First-principles data

Calculations on rhombohedral CaLa2VO6 (R-3) with hybrid DFT (HSE06) yield a lowest zone-center optical phonon frequency (negative if imaginary) of -89.93 cm-1.

Calculations on hexagonal BaHg2Te3 (P-62m) with r2SCAN+rVV10 yield an atomic volume of 45.0 A^3/atom.

With r2SCAN+rVV10 with HSE06 band edges, we obtain for a fcc Al (111) contact on perovskite YCrO3 (001) (remark: this method failed a lab check: a barrier's change between two metals on one substrate) an n-type barrier height of 1.60 eV and a p-type barrier height of 2.83 eV.

With r2SCAN+rVV10, we obtain for sudovikovite (PtSe2) a density of states within about 0.4 eV of the Fermi energy of 0.220 states/eV per atom.

Calculations on tetragonal Rb2CoH5 (P4/mmm) with DFT (r2SCAN) yield a Co–H nearest-neighbor distance of 1.56 Å and a Rb–H nearest-neighbor distance of 2.83 Å.

Calculations on an aluminum atom occupying a zinc lattice site in cubic Ba2ZnMoO6 (Fm-3m) (in the growth that favours it most) with r2SCAN with HSE06 band edges (remark: further charges may be stable) yield a ΔEf(q = +1) with the Fermi energy at the VBM of -2.67 eV.

With r2SCAN+rVV10, we obtain for hexagonal Sr2Au2BiSb (P-6m2) an enthalpy of formation of -0.91 eV per atom.

Calculations on a vacancy on the calcium sublattice in triclinic NaCa2Si3O8(OH) (P-1) (site 2i at 0.36 0.42 0.15) with hybrid DFT (HSE06) yield an ε(−/2−) − Ev of 1.86 eV and an Ec − ε(−/2−) of 4.90 eV.

With DFT (r2SCAN), we obtain for orthorhombic Zr3Ir2Pd (Cmmm) a Fermi-level DOS projected onto Zr 4d orbitals (per eV per Zr atom) of 0.89, a Fermi-level DOS projected onto Ir 5d orbitals (per eV per Ir atom) of 0.38 and a Fermi-level DOS projected onto Pd 4d orbitals (per eV per Pd atom) of 0.36.

Calculations on rhombohedral ThH2Br2 (R-3m) with r2SCAN+rVV10 yield an E_above_hull of 0.0 meV per atom, an energy of cohesion of 4.11 eV per atom, a ρ of 6.24 g/cm3 and a DFT+SOC formation energy of -1.313 eV per atom.

Calculations on orthorhombic Ba16LaCu7TaTe7O48 (Cmmm) with DFT (r2SCAN) yield a modulus of rigidity of 62 GPa and a modulus of elasticity in tension of 160 GPa.

Calculations on holes in triclinic Ba3WO6 (P-1) with r2SCAN + SOC yield a thermoelectric power at 900 K and a carrier density of 1e+18 cm⁻³ of 810 μV/K, a thermoelectric power at 900 K and a carrier density of 1e+19 cm⁻³ of 612 μV/K, a thermoelectric power at 900 K and a carrier density of 1e+20 cm⁻³ of 414 μV/K and a thermoelectric power at 900 K and a carrier density of 1e+21 cm⁻³ of 216 μV/K.

With r2SCAN+rVV10, we obtain for Ba2SnSb2 (Cmc21) an effective electron mass in the a direction of 0.14 mₑ, an electron effective mass along c of 0.63 mₑ and a me* along b of 1.6 mₑ.

Calculations on rhombohedral MgCr2SnSe6 (R3) with DFT (r2SCAN) yield a band center ε_4p − E_VBM of occupied Se states of -2.43 eV.

With r2SCAN+U, we obtain for triclinic Ca2TiMoO6 (P-1) a conduction-band effective mass of 2.80 mₑ.

With r2SCAN+rVV10 shifted to the HSE06 gap, we obtain for tetragonal C24H28LiN8PrS4 (I-4) (remark: 4f levels left out) an absorption threshold for vertical transitions at α = 1 μm⁻¹ of 3.57 eV, a calculated offset of the absorption onset above the band gap of 0.23 eV, an absorption threshold for vertical transitions at α = 10 μm⁻¹ of 3.97 eV, an α at 589 nm (direct transitions only) of 0.00 per μm and an ideal solar cell efficiency for a 0.5 μm thick absorber with direct absorption only of 1.1 %.